DFT results

We ran r2SCAN + SOC on holes in Zn₂TiF₈ (space group C2/m) and found that its largest ratio of power factor to scattering time at 300 K is 23 ×10¹⁰ W/(m K² s), its largest ratio of power factor to scattering time at 600 K is 38 ×10¹⁰ W/(m K² s) and its largest ratio of power factor to scattering time at 900 K is 44 ×10¹⁰ W/(m K² s).
When CsYbCoS₃ (space group Cmcm) is calculated with r2SCAN+rVV10, the average volume per atom is 25.7 Å3/atom.
When Si2Se3S (space group Cm) is calculated with r2SCAN+rVV10, the minimum Si–S interatomic distance is 2.14 Å and the minimum Si–Se interatomic distance is 2.28 Å.
We ran DFT (r2SCAN) on La2Cu2O2SeS (space group P4mm) and found that its average phonon frequency of the La atoms is 136 cm⁻¹, its average phonon frequency of the Cu atoms is 87 cm⁻¹, its average phonon frequency of the O atoms is 380 cm⁻¹, its average phonon frequency of the Se atoms is 137 cm⁻¹ and its average phonon frequency of the S atoms is 218 cm⁻¹.
We ran DFT (r2SCAN) on Hf₃Ni₂Cu₄ (space group P6̄2m) and found that its avg. Bader vol. (Hf) is 13.7 Å³, its avg. Bader vol. (Ni) is 16.2 Å³ and its avg. Bader vol. (Cu) is 14.5 Å³.
We ran DFT (r2SCAN) on Co₇Pt₃ (space group C2/m) (remark: metallic, and in good metals electrons carry most of the heat) and found that its Pugh ratio (K/G) is 2.25, its longitudinal wave velocity is 5.04 km/s, its shear-wave speed c_s is 2.66 km/s, its average sound velocity is 2.98 km/s, its Θ_D is 383 K and its glass limit of κ_lat is 1.1 W/m-K.
We ran DFT (r2SCAN) on Sc₅ZrIn₂ (space group Pbam) (remark: metallic, and in good metals electrons carry most of the heat) and found that its Pugh ratio (K/G) is 1.61, its longitudinal wave velocity is 5.11 km/s, its shear-wave speed c_s is 2.98 km/s, its average sound velocity is 3.31 km/s, its Θ_D is 346 K and its glass limit of κ_lat is 0.76 W/m-K.
When Na4SnTe4 (space group P212121) is calculated with r2SCAN + SOC, the r2SCAN gap with SOC is 1.19 eV.
We ran r2SCANh on MgCd3S4 (space group P-43m) and found that its ΔE_f is -1.05 eV atom⁻¹.
When BaLa₈Co₄ (space group I4/m) is calculated with DFT (r2SCAN), the elastic tensor component C16 is 0.6 GPa.
When a nickel substitutional on zinc in BeZnSi₂P₄ (space group I4̄) is calculated with hybrid DFT (HSE06), the (0/+1) level relative to the valence band maximum is 0.06 eV, the (0/+1) level's depth below the conduction band minimum is 1.91 eV, the (-1/0) level relative to the valence band maximum is 1.17 eV and the (-1/0) level's depth below the conduction band minimum is 0.80 eV.
We ran r2SCAN + SOC on electron carriers in Cu₂Te₂Se₅ (space group C2/m) (remark: The undoped crystal's own electrons and holes change the coefficient by 10 μV/K or more up to 10²⁰ per cm³ at 300 K, up to 10²¹ at 600 K and up to 10²¹ at 900 K, and the second set's often at heavier doping and lower temperature too. Those values, of which some even have their sign reversed, hang on the overlap, and on giving electrons and holes the same relaxation time. r2SCAN can close a real gap) and found that its Seebeck coefficient α for a doping density of 1e+18/cm³ at 900 K is 12 uV/K, its Seebeck coefficient α for a doping density of 1e+19/cm³ at 900 K is 11 uV/K, its Seebeck coefficient α for a doping density of 1e+20/cm³ at 900 K is 5 uV/K and its Seebeck coefficient α for a doping density of 1e+21/cm³ at 900 K is -42 uV/K.